{"compound": "Ti2C", "space_group": "P-62m", "method": "PBEsol", "unit cell volume (9 atoms) [Å³]": 101.7}
{"compound": "LaScB2S6", "space_group": "R-3, no. 148", "method": "r²SCAN", "unit cell volume (hexagonal axes, Z = 3) [Å³]": 661.3}
{"compound": "Pt4NbV3", "space_group": "I4/mmm, no. 139", "method": "PET-MAD-S 1.6 (machine-learned potential)", "unit cell volume (Z = 2) [Å³]": 233.5}
{"compound": "SbNbC2", "space_group": "P63mc", "method": "PBEsol", "remark": "doubtful: it relaxed to a cell whose proportions differ from the given one's by over 8%", "unit cell volume [Å³]": 143.4, "number of formula units Z": 2}
{"compound": "Mn3Fe5", "space_group": "R32, no. 155", "method": "r²SCAN+rVV10", "unit cell volume (hexagonal axes) [Å³]": 312.6, "number of formula units Z": 3}
{"compound": "Rb2LiSbF6", "space_group": "Fm-3m, no. 225", "method": "PBEsol", "unit cell volume [Å³]": 631.8, "number of formula units Z": 4}
{"compound": "ScCdInC2", "space_group": "P-4m2, no. 115", "method": "PBEsol", "unit cell volume (5 atoms) [Å³]": 85.46, "volume per atom [Å³]": 17.09}
{"compound": "Mg2Cl3Br", "space_group": "P-6m2", "method": "PBEsol", "unit cell volume [Å³]": 158.4, "number of atoms in the cell": 6, "volume per atom [Å³]": 26.40}
{"compound": "Bi2ScSbTe6", "space_group": "Pm, no. 6", "method": "LDA", "unit cell volume (Z = 1) [Å³]": 315.8}
{"compound": "VCoCuAl", "space_group": "P4mm, no. 99", "method": "PET-OMat-S (machine-learned potential)", "unit cell volume (4 atoms) [Å³]": 49.51}
{"compound": "HfZrW2Si2", "space_group": "P-62m, no. 189", "method": "SevenNet-l3i5 (machine-learned potential)", "unit cell volume [Å³]": 300.6, "number of formula units Z": 3, "volume per atom [Å³]": 16.70}
{"compound": "MgCuNCl", "space_group": "I-4m2, no. 119", "method": "PET-MAD-S 1.6 (machine-learned potential)", "unit cell volume [Å³]": 213.8, "number of atoms in the cell": 16}
{"compound": "Mg9Ni6Ga4O21", "space_group": "P-1, no. 2", "method": "HSE06", "unit cell volume [Å³]": 381.2, "number of formula units Z": 1}
{"compound": "Zr2V2WRe", "space_group": "C2/m, no. 12", "method": "r²SCAN", "unit cell volume (12 atoms) [Å³]": 206.2}
{"compound": "Ti3Se4", "space_group": "Cmm2", "method": "r²SCAN", "unit cell volume [Å³]": 289.0, "number of formula units Z": 2}
{"compound": "CuGaRhSe4", "space_group": "P4122, no. 91", "method": "r²SCAN", "unit cell volume (28 atoms) [Å³]": 567.0}
{"compound": "Ni2CoIn2", "space_group": "P-3m1", "method": "r²SCAN", "unit cell volume (Z = 1) [Å³]": 79.29}
{"compound": "MnGa4", "space_group": "Im-3m, no. 229", "method": "r²SCAN+D4", "unit cell volume (Z = 2) [Å³]": 170.3}
{"compound": "MgCdSn2O6", "space_group": "R3", "method": "LDA", "unit cell volume (hexagonal axes) [Å³]": 353.4, "number of atoms in the cell": 30}
{"compound": "CdHgS2", "space_group": "R3m, no. 160", "method": "Stillinger-Weber (force field)", "unit cell volume (hexagonal axes) [Å³]": 299.9, "number of formula units Z": 3, "volume per atom [Å³]": 24.99}
{"compound": "ordered Si0.875Ge0.125", "space_group": "I-42m, no. 121", "method": "GFN1-xTB (tight binding)", "unit cell volume (16 atoms) [Å³]": 356.6}
{"compound": "Ga3O3N", "space_group": "R-3m, no. 166", "method": "r²SCANh", "unit cell volume (hexagonal axes) [Å³]": 425.9, "number of formula units Z": 6, "volume per atom [Å³]": 10.14}
{"compound": "KNa2BP2", "space_group": "I4/mmm, no. 139", "method": "r²SCAN", "unit cell volume (12 atoms) [Å³]": 307.5}
{"compound": "BiMgS2Cl", "space_group": "Pnma, no. 62", "method": "r²SCAN+rVV10", "unit cell volume [Å³]": 448.0, "number of atoms in the cell": 20}
{"compound": "Cs2HfBr2Cl3I", "space_group": "Fmm2, no. 42", "method": "PBEsol", "unit cell volume (36 atoms) [Å³]": 1256}
{"compound": "Tl7CuS8O24F8", "space_group": "Cm", "method": "HSE06", "unit cell volume [Å³]": 1726, "number of formula units Z": 2}
{"compound": "MgCuIn", "space_group": "I4mm, no. 107", "method": "WC", "unit cell volume (Z = 2) [Å³]": 107.6, "volume per atom [Å³]": 17.93}
{"compound": "Mo2SSe3", "space_group": "P-6m2", "method": "PBE+D3(BJ)", "unit cell volume [Å³]": 229.2, "number of formula units Z": 2, "volume per atom [Å³]": 19.10}
{"compound": "SrBaHf2O6", "space_group": "P4/mmm, no. 123", "method": "LDA", "unit cell volume [Å³]": 136.8, "number of formula units Z": 1, "volume per atom [Å³]": 13.68}
{"compound": "La2Ni3Rh", "space_group": "R-3m", "method": "r²SCAN", "unit cell volume (hexagonal axes) [Å³]": 302.6, "number of atoms in the cell": 18}
{"compound": "pyrite-type NiP2", "method": "MACE-MPA-0 (machine-learned potential)", "unit cell volume (Z = 4) [Å³]": 163.5}
{"compound": "Hf2ZrGeO8", "space_group": "P2, no. 3", "method": "PBE", "unit cell volume [Å³]": 161.2, "number of atoms in the cell": 12}